Computed values

Li2ZnSnS3Se (space group P1); PBEsol; volume of the conventional unit cell 173.9 Å³; number of atoms in the cell 8
KNaMg2As2 (space group P4mm); r²SCAN+D4; volume of the conventional unit cell 148.8 Å³; number of formula units Z 1
GaAlNP (space group P3m1); PW91; volume of the conventional unit cell 64.49 Å³; number of formula units Z 1
AgHgSCl (space group Pbam); r²SCAN+D3; volume of the conventional unit cell 386.2 Å³; number of formula units Z 4; volume per atom 24.14 Å³
copper monotelluride (space group F-43m); PBE; volume of the conventional unit cell 205.0 Å³; number of formula units Z 4; volume per atom 25.62 Å³
LuAu2 (space group I4/mmm); vdW-DF-cx; volume of the conventional unit cell 116.2 Å³; number of atoms in the cell 6; volume per atom 19.37 Å³
In3CuAl3Ge2 (space group P-62m); HSE06; volume of the conventional unit cell 175.5 Å³; number of atoms in the cell 9
CsBiMn2Br8 (space group R32); r²SCAN+U+rVV10; volume of the conventional unit cell (hexagonal axes) 1220 Å³; number of formula units Z 3; volume per atom 33.88 Å³
Hg2PbSn (space group Cmmm); PET-OMAD-S (machine-learned potential) (remark: doubtful: it relaxed to a cell whose proportions differ from the given one's by over 8%); volume of the conventional unit cell (Z = 2) 208.1 Å³; volume per atom 26.01 Å³
Ba2IrZnN (space group P4/mmm); rev-vdW-DF2; volume of the conventional unit cell 128.6 Å³; number of formula units Z 1; volume per atom 25.72 Å³
osmium dioxide (space group C2/m); PBEsol; volume of the conventional unit cell 185.8 Å³; number of atoms in the cell 18
NbV2 (space group Fd-3m); r²SCAN+rVV10; volume of the conventional unit cell (Z = 8) 360.0 Å³; volume per atom 15.00 Å³
TiVSi4 (space group F222); PET-OMat-S (machine-learned potential); volume of the conventional unit cell (Z = 4) 323.1 Å³
TiCu3Zn4 (space group P4/mmm); r2SCAN; volume of the conventional unit cell 105.7 Å³; number of formula units Z 1
SnGe3Te4 (space group C2/m); MACE-MPA-0 (machine-learned potential); volume of the conventional unit cell (16 atoms) 454.4 Å³
Ra4CoO6 (space group R-3c); r²SCAN+rVV10; volume of the conventional unit cell (hexagonal axes, Z = 6) 1180 Å³
Co2Si3 (space group P6_3/mmc); r2SCAN; volume of the conventional unit cell 125.3 Å³; number of formula units Z 2
BaSnS3 (space group R-3c); revTPSS; volume of the conventional unit cell (hexagonal axes, 30 atoms) 760.9 Å³
Hf7ZrO4 (space group Cm); PBEsol; volume of the conventional unit cell (24 atoms) 360.3 Å³
LaTaSbO6 (space group P312); TM; volume of the conventional unit cell (Z = 1) 130.4 Å³
TiWSi4 (space group F222); PBEsol; volume of the conventional unit cell (24 atoms) 324.9 Å³; volume per atom 13.54 Å³
LiZn (space group Pm-3m); PBEsol; volume of the conventional unit cell (2 atoms) 28.09 Å³
LaPdZn2 (space group R3m); PBEsol; volume of the conventional unit cell (hexagonal axes, 12 atoms) 245.5 Å³
CaPb9Co2 (space group P6/mmm); PBEsol; volume of the conventional unit cell 329.0 Å³; number of atoms in the cell 12